Computed values

C2 In2 Nb3 Ti1 (No. 156) | DFT (r2SCAN) | Fermi-level DOS projected onto Ti 3d orbitals (per eV per Ti atom) 0.47 | Fermi-level DOS projected onto Nb 4d orbitals (per eV per Nb atom) 0.56 | Fermi-level DOS projected onto In 5s orbitals (per eV per In atom) 0.005 | Fermi-level DOS projected onto In 5p orbitals (per eV per In atom) 0.11 | Fermi-level DOS projected onto C 2p orbitals (per eV per C atom) 0.043
C2 Ga1 Hf4 Mg1 (No. 187) | DFT (r2SCAN) | average Bader charge of Mg 1.11 e | average Bader charge of Hf 1.13 e | average Bader charge of Ga -1.08 e | average Bader charge of C -2.29 e
ordered W0.5Mo0.5O3 (No. 14) | DFT (r2SCAN) | m_e* (⊥ ab) 0.27 m_e | electron m* (∥ b) 0.31 m_e | m_e*[100] 0.33 m_e
yttrium(III) sulfide (No. 206) | r2SCAN+rVV10 shifted to the HSE06 gap | RI (long-wavelength limit) 2.32 | optical permittivity ε_opt 5.40 | RI at 589 nm 2.44 | ν_d 15 | E_onset (direct absorption, α = 1/μm) 3.79 eV | theoretical onset–gap separation (E_onset − E_gap) 0.65 eV [measured: Y2S3 (P21/m): refractive index 2.61 (at 589 nm, only one index listed)]
B2 Hf1 Ta1 (001) (No. 38) | the study of adsorption in BEEF-vdW (on RPBE's structures) | Bayesian error estimate σ for the adsorption energy of hydrogen (BEEF-vdW) 0.09 eV
orthorhombic lanthanum ferrite (No. 62) | r2SCAN+U | Pugh's ductility index (B/G) 2.08 | compressional wave velocity 6.61 km s⁻¹ | shear wave velocity 3.58 km s⁻¹ | mean acoustic wave velocity 3.99 km s⁻¹ | θ_Debye 516 K | κ_L,min 1.4 W/m·K
Ba2 Bi1 Sb1 Zn1 (No. 36), CB electrons | HSE06 with spin–orbit coupling | thermoelectric power (TEP) at 900 K with doping of 1e+18 per cubic centimetre -74 μV K⁻¹ | thermoelectric power (TEP) at 900 K with doping of 1e+19 per cubic centimetre -209 μV K⁻¹ | thermoelectric power (TEP) at 900 K with doping of 1e+20 per cubic centimetre -155 μV K⁻¹
Co2 Ta1 Te6 (No. 12) | r2SCAN+rVV10 | total DOS at the Fermi energy calculated with SOC 0.20 per eV per atom
Te2 Y1 (No. 129) | r2SCAN+rVV10 | Y-site V_zz -2.87 ×10²¹ V/m² | Y-site field-gradient asymmetry parameter 0.00
Mg1 Re4 Sc5 (No. 123) | DFT-PBEsol | volume per atom 18 Å3/atom
ordered Ba0.75Sr0.25In (No. 123) | DFT (r2SCAN) | volume per atom 38 Å3/atom
ordered ZnSn0.5Si0.5O3 (No. 146), at the lattice parameters of Zn2SnGeO6 | DFT-PBEsol (remark: doubtful) | reciprocal of the direction-averaged inverse hole effective mass 2.552 m_e
Ba2 In1 Pd4 Sb3 (No. 115) | DFT (r2SCAN) | total DOS at the Fermi energy calculated with SOC 0.57 per eV per atom
Ti3Ru4Ga (Pmmm) | DFT (r2SCAN) | stiffness coefficient c11 419 GPa | stiffness coefficient c12 142 GPa | stiffness coefficient c13 136 GPa | stiffness coefficient c22 359 GPa | stiffness coefficient c23 189 GPa | stiffness coefficient c33 364 GPa
La1 Mn1 O4 (No. 141) | r2SCAN+U | n(O 2p) per atom summed over filled states 4.7 | occupied O 2p band center relative to the valence band maximum -2.96 eV
Sr4Pd2Ga3 (C2/m) | DFT (r2SCAN) | stiffness coefficient c46 -7.9 GPa